First-principles data

Within r²SCAN, the (100) facet of nickel monophosphide (No. 36) (NiP-terminated, with Ni beneath and, on the other side, Ni-terminated, with P beneath) is found to have an averaged surface energy E$_{surf}$ of 0.94 J/m² and an isotropic part of the mean tensile surface stress of 0.3 N/m.

Within r²SCAN, the (10$\bar{1}$1) facet of Al$_{3}$CuY$_{8}$ (No. 186) (Y-terminated, with 2 Y beneath and, on the other side, YAl$_{2}$-terminated, with Y beneath) is found to have an averaged surface energy E$_{surf}$ of 1.19 J/m² and an isotropic part of the mean tensile surface stress of 1.0 N/m.

The (10$\bar{1}$1) facet of chromium aluminium carbide (No. 160) (Cr-terminated, with C beneath and, on the other side, Cr-terminated, with Al beneath) was studied in r²SCAN, where its averaged surface energy E$_{surf}$ equals 2.42 J/m² and its isotropic part of the mean tensile surface stress equals 0.5 N/m.

The (001) facet of Bi$_{2}$Pd$_{2}$Ba (No. 11) (terminated by a half layer of Ba, with Bi beneath and, on the other side, terminated by a half layer of Ba, with Pd beneath) was studied in r²SCAN+rVV10, where its averaged surface energy E$_{surf}$ equals 1.01 J/m² and its isotropic part of the mean tensile surface stress equals -0.2 N/m.

Within r²SCAN, the (11$\bar{2}$1) facet of PbAgLu (No. 189) (terminated by a half layer of AgPb, with Lu beneath and, on the other side, terminated by a half layer of AgPb, with 2 Pb beneath) is found to have an averaged surface energy E$_{surf}$ of 1.02 J/m² and an isotropic part of the mean tensile surface stress of 1.3 N/m.

The (001) facet of dicobalt boride (No. 70) (Co-terminated, with 2 B beneath and, on the other side, terminated by 2 Co, with Co beneath) was studied in r²SCAN, where its averaged surface energy E$_{surf}$ equals 2.98 J/m² and its isotropic part of the mean tensile surface stress equals 2.3 N/m.

Within r²SCAN, the (021) facet of InTi$_{4}$N (No. 63) (Ti-terminated, with TiN, Ti and TiN beneath and, on the other side, Ti-terminated, with In beneath) is found to have an averaged surface energy E$_{surf}$ of 1.82 J/m² and an isotropic part of the mean tensile surface stress of 1.7 N/m.

The (11-20) surface of ErMgPd (P-62m) (ending in Mg over 2 Er and, on the other side, ending in 2 Mg over 3 Pd) was studied in r²SCAN, where its averaged surface energy E$_{surf}$ equals 1.10 J/m² and its isotropic part of the mean tensile surface stress equals 1.3 N/m.